| Compound | Symmetry | Functional | Volume of the unit cell (20 atoms) [Å³] | Volume per atom [Å³] |
|---|---|---|---|---|
| LuMoO₃ | Pnma | DFT (r2SCAN) | 236.0 | 11.80 |